With r²SCAN, we obtain for an Au/Ge(110) stack an interfacial energy γ of 0.59 J m⁻².